DFT results

When MgSc2SnO6 in R3 (at 300 K) is calculated with r2SCAN, the frequency below which heat is carried in 100 nm grains (50%) is 98 cm-1 and the frequency below which heat is carried in 100 nm grains (90%) is 261 cm-1. When K₅AuO₂I₂ in Pbam (T = 300 K) is calculated with r2SCAN+rVV10, the frequency below which heat is carried in 100 nm grains (50%) is 40 cm-1 and the frequency below which heat is carried in 100 nm grains (90%) is 110 cm-1. We ran r2SCAN on Mg₃MnS₄ in P2/c (T = 300 K) and found that its frequency below which heat is carried in 100 nm grains (50%) is 102 cm-1 and its frequency below which heat is carried in 100 nm grains (90%) is 262 cm-1. We ran r2SCAN+U on inverse trirutile Cr₂MoO₆ (T = 300 K) and found that its frequency below which heat is carried in 100 nm grains (50%) is 135 cm-1 and its frequency below which heat is carried in 100 nm grains (90%) is 305 cm-1. We ran r2SCAN on H-LaBO₃ (T = 300 K) and found that its frequency below which heat is carried in 100 nm grains (50%) is 76 cm-1 and its frequency below which heat is carried in 100 nm grains (90%) is 262 cm-1. When CdSbP in C2 (at 300 K) is calculated with r2SCAN+rVV10, the frequency below which heat is carried in 100 nm grains (50%) is 41 cm-1 and the frequency below which heat is carried in 100 nm grains (90%) is 86 cm-1. When CeN in Fm-3m (T = 600 K) is calculated with r2SCAN, the frequency below which heat is carried in 100 nm grains (50%) is 100 cm-1 and the frequency below which heat is carried in 100 nm grains (90%) is 266 cm-1. We ran r2SCAN on CsC₁₀ in Im-3 (T = 600 K) and found that its frequency below which heat is carried in 100 nm grains (50%) is 42 cm-1 and its frequency below which heat is carried in 100 nm grains (90%) is 76 cm-1. When Sr₃UZr₂N₆ in C2/m (T = 300 K) is calculated with r2SCAN, the frequency below which heat is carried in 100 nm grains (50%) is 91 cm-1 and the frequency below which heat is carried in 100 nm grains (90%) is 179 cm-1. We ran r2SCAN on BaCdAs₂O₇ in P-1 (T = 300 K) and found that its frequency below which heat is carried in 100 nm grains (50%) is 45 cm-1 and its frequency below which heat is carried in 100 nm grains (90%) is 308 cm-1. We ran r2SCAN+U+rVV10 on Co₃MnO₈ in R-3m (T = 600 K) and found that its frequency below which heat is carried in 100 nm grains (50%) is 163 cm-1 and its frequency below which heat is carried in 100 nm grains (90%) is 333 cm-1. When Ag2SnSiTe4 in Fmm2 (at 300 K) is calculated with r2SCAN+rVV10, the frequency below which heat is carried in 100 nm grains (50%) is 29 cm-1 and the frequency below which heat is carried in 100 nm grains (90%) is 95 cm-1. When FePdSbO6 in P-31c (at 300 K) is calculated with r2SCAN+U, the frequency below which heat is carried in 100 nm grains (50%) is 109 cm-1 and the frequency below which heat is carried in 100 nm grains (90%) is 279 cm-1. We ran r2SCAN on Ca₃NbN₃ in Cmcm (T = 600 K) and found that its frequency below which heat is carried in 100 nm grains (50%) is 89 cm-1 and its frequency below which heat is carried in 100 nm grains (90%) is 273 cm-1. When high-pressure (VO)₂P₂O₇ (T = 300 K) is calculated with r2SCAN+U, the frequency below which heat is carried in 100 nm grains (50%) is 82 cm-1 and the frequency below which heat is carried in 100 nm grains (90%) is 269 cm-1. When Cu2InAlS4 in I-42m (at 300 K) is calculated with r2SCAN, the frequency below which heat is carried in 100 nm grains (50%) is 49 cm-1 and the frequency below which heat is carried in 100 nm grains (90%) is 91 cm-1.